Simulation summary

formula, space group, case, functional, remark, electronic specific heat coefficient [mJ/(mol K²)]
intermetallic Sc2Ti2ReAl3, I-4m2, -, PBEsol+DMFT, -, 3.408
TaMo3S7Se, Cm, -, PBEsol+DMFT, -, 6.36
TaMo3Se6Te2, Cm, uniaxial strain ε = -2% along [100], PBEsol+DMFT, -, 12.06
TiSe2, P42/mnm, -, PBEsol+DMFT, -, 0.555
intermetallic MnIr, Cmmm, -, PBEsol+DMFT, not the ground state, 18.568
Ru3Cu2Co2, C2/m, -, PBEsol+DMFT, -, 37.002
ruthenium silicide Ru2Si, Fm-3m, under 8 GPa pressure, PBEsol+DMFT, -, 8.928
CoAl5, P-3m1, -, PBEsol+DMFT, -, 11.010